Calculated properties

At the r2SCAN+rVV10 level, C$_2$H$_6$N$_4$O$_4$PRb (Fdd2, No. 43) shows an electron occupation of the 4p subshell per rubidium atom of 6.0, a Rb 4p-band center vs. VBM (occupied states) of -8.34 eV, an electron occupation of the 2p subshell per carbon atom of 1.7, a C 2p-band center vs. VBM (occupied states) of -5.75 eV, an electron occupation of the 3p subshell per phosphorus atom of 1.3 and a P 3p-band center vs. VBM (occupied states) of -5.82 eV.
At the r2SCAN level, Cu2Ga2TeS3 (C2) (at 300 K) shows a phonon frequency below which 50% of the heat is carried for a grain size of 100 nm of 49 cm^-1 and a phonon frequency below which 90% of the heat is carried for a grain size of 100 nm of 112 cm^-1.
According to r2SCAN+U, MoLaBa$_2$O$_6$ (C2/m, No. 12) has a ΔE to next VB (same spin) of 1.56 eV.
At the r2SCAN level, Bi$_4$Ag$_3$O$_{12}$ (Im$\bar{3}$, No. 204) (remark: metallic, and in good metals electrons carry most of the heat) shows a bulk/shear modulus ratio of 2.57, a speed of longitudinal sound waves of 4.95 km s⁻¹, a shear-wave speed c$_s$ of 2.51 km s⁻¹, an average elastic wave velocity v$_m$ of 2.81 km s⁻¹, a θ$_D$ of 342 K and a lower limit of lattice thermal conductivity of 0.93 W/mK.